Simulation summary

ClISn (#62) by rev-vdW-DF2 -> unit-cell volume (Z = 4) 375.5 Å³, volume per atom 31.29 Å³
Sr2Cu2ZnO2Se2 (I4/mmm) by MACE-MPA-0 (machine-learned potential) -> unit-cell volume 311.7 Å³, number of formula units Z 2, volume per atom 17.31 Å³
Bi4S3Se3 (C2/m) by SevenNet-0+D3(BJ) (machine-learned potential) -> unit-cell volume 539.7 Å³, number of formula units Z 2, volume per atom 26.98 Å³
FeGaInN4Y (#31) by r²SCAN -> unit-cell volume (80 atoms) 1053 Å³, volume per atom 13.16 Å³